{"compound": "Nb5Si3 on AlN(0001)", "method": "r²SCAN", "energy per unit interface area [J m-2]": 2.72}
{"compound": "MoSi2/CdS(000-1) Schottky contact", "method": "r²SCAN", "energy per unit interface area [J m-2]": 1.57}
{"compound": "RhGe/4H-SiC(000-1) Schottky contact", "method": "r²SCAN", "energy per unit interface area [J m-2]": 1.53}
{"compound": "ReSi/Si(110) Schottky contact, with Zr segregation", "method": "r²SCAN", "energy per unit interface area [J m-2]": 0.82}
{"compound": "Ni2B/diamond(111) Schottky contact", "method": "r²SCAN", "energy per unit interface area [J m-2]": 3.69}
{"compound": "NbNi3/Ge(111) Schottky contact", "method": "r²SCAN", "energy per unit interface area [J m-2]": 0.73}
{"compound": "GdSi2/SiGe(110) Schottky contact", "method": "r²SCAN", "energy per unit interface area [J m-2]": 0.654}
{"compound": "WSi2/ZnS(001) Schottky contact", "method": "r²SCAN", "energy per unit interface area [J m-2]": 2.07}
{"compound": "MgAg on ZnO(000-1)", "method": "r²SCAN", "energy per unit interface area [J m-2]": -1.55}
{"compound": "Cu/H-terminated diamond(001) Schottky contact", "method": "r²SCAN", "energy per unit interface area [J m-2]": 1.77}
{"compound": "Ni on InGaAs2(001)", "method": "r²SCAN", "energy per unit interface area [J m-2]": 0.67}
{"compound": "YH2/β-Ga2O3(-201) Schottky contact", "method": "r²SCAN", "energy per unit interface area [J m-2]": -3.87}
{"compound": "Zr2Cu on GaSb(001)", "method": "r²SCAN", "energy per unit interface area [J m-2]": -0.56}
{"compound": "V3Si/Si(111) Schottky contact, with Au segregation", "method": "r²SCAN", "energy per unit interface area [J m-2]": 0.65}
{"compound": "PtTe on 4H-SiC(000-1)", "method": "r²SCAN", "energy per unit interface area [J m-2]": 0.72}
{"compound": "TiAl/β-Ga2O3(100) Schottky contact", "method": "r²SCAN", "energy per unit interface area [J m-2]": -1.63}
{"compound": "Dy/InGaP2(110) Schottky contact", "method": "r²SCAN", "energy per unit interface area [J m-2]": -4.56}
{"compound": "Ni3Ge/SiGe(001) Schottky contact", "method": "r²SCAN", "energy per unit interface area [J m-2]": 0.75}
{"compound": "TiS/Si(001) Schottky contact", "method": "r²SCAN", "energy per unit interface area [J m-2]": 1.25}
{"compound": "AuGa2 on α-Ga2O3(0001)", "method": "r²SCAN", "energy per unit interface area [J m-2]": 1.12}
{"compound": "Ni3Si/Si(001) Schottky contact, with S segregation", "method": "r²SCAN", "energy per unit interface area [J m-2]": 0.73}
{"compound": "PdSi/Si(001) Schottky contact, with Er segregation", "method": "r²SCAN", "energy per unit interface area [J m-2]": 0.58}
{"compound": "HfGa2/ZnO(000-1) Schottky contact", "method": "r²SCAN", "energy per unit interface area [J m-2]": -2.50}
{"compound": "AuCu/Ge(001) Schottky contact", "method": "r²SCAN", "energy per unit interface area [J m-2]": 0.71}